Calculated properties

Crystal & Symmetry & Theory & Volume of the conventional unit cell (Z = 4) [Å³] & Volume per atom [Å³] \\
\hline
PbSnO3 & C2/m & DFT-HSE06 & 300.9 & 15.04 \\